According to r2SCAN with HSE06 band edges, a fluorine interstitial in RbHfF₅ (space group Cmce) has a unpaired electrons (charge +1) of 0.00, a unpaired electrons (charge 0) of 1 and a unpaired electrons (charge -1) of 0.00.
According to r2SCAN with HSE06 band edges, a copper vacancy defect in Cu₂ScGaO₄ (space group P-3m1) has a transition level above valence band (0/-1) of 0.07 eV and a transition level below conduction band (0/-1) of 2.45 eV.
At the r2SCAN+rVV10 with HSE06 band edges level, Pt(111) on Ga2O3(100) (β-gallia structure) shows an electron barrier of 1.47 eV. Measurements on Pt on Ga2O3 (β) find a Schottky barrier for electrons of 1.04 eV (298 K, Pt/Au contact on bulk crystal).
At the r2SCAN+rVV10 level, Ba₁₂InC₁₈H₄ (space group C2/m) shows a mean Bader charge (Ba) of 1.40 e, a mean Bader charge (In) of -1.23 e, a mean Bader charge (C) of -0.71 e and a mean Bader charge (H) of -0.72 e.